First-principles data

1. hexagonal LaPt (P6_3/mmc): DFT-PBE unit cell volume (4 atoms) 107.8 Å³
2. triclinic C20H28O4 (P-1): HSE06+D3 unit cell volume (Z = 1) 430.8 Å³